First-principles data

PET-OMat-S (machine-learned potential) run on HfTiZrSn (space group P4mm, No. 99) finished: conventional cell volume (Z = 1) = 84.07 Å³
r²SCAN+rVV10 run on Tl₄Cu₂Fe₄O₉ (space group P1̄, No. 2) finished: conventional cell volume (19 atoms) = 305.5 Å³
PET-OMat-S+D3(BJ) (machine-learned potential) run on Zn2SeTe (space group R3m) finished: conventional cell volume (hexagonal axes, 12 atoms) = 305.1 Å³, volume per atom = 25.42 Å³
PBEsol run on Sr₂Nb₂O₇ (space group Fd3̄m, No. 227) finished: conventional cell volume (88 atoms) = 1194 Å³
PBE run on Cs2Zn3Te4 (space group Ibam) finished: conventional cell volume = 1307 Å³, number of formula units Z = 4
PBEsol run on ErCuGe (space group P6₃/mmc, No. 194) finished: conventional cell volume (Z = 2) = 110.6 Å³
PBEsol run on Zr4Au2ZnHg (space group Cmmm) finished: conventional cell volume = 304.5 Å³, number of atoms in the cell = 16
PBE+D3(BJ) run on GaSb finished: conventional cell volume (8 atoms) = 233.7 Å³